Crystal, Space group, Theory, Result
GeSb2B6N6Te, #143, HSE06 with spin-orbit coupling, Eg (HSE06+SOC) 0.49 eV; HSE06 spin splitting at the valence band maximum 246 meV; spin splitting at the bottom of the conduction band with the HSE06 hybrid functional 6 meV; linear spin-splitting coefficient at the conduction band minimum (HSE06) 0.49 eV Å; Rashba contribution to the spin texture at the conduction band edge (HSE06) 100 %; HSE06 single-axis weight of the spin polarisation at the bottom of the conduction band 50 %
Cs3RbPb5Po(CO3)4F4, #160, HSE06 with spin-orbit coupling, "Eg (HSE06+SOC) 1.14 eV; HSE06 spin splitting at the valence band maximum 1048 meV; valence-band-edge valley splitting calculated with HSE06 1048 meV; HSE06 lowest direct band gap minus fundamental band gap, both including spin–orbit coupling 0.00 eV"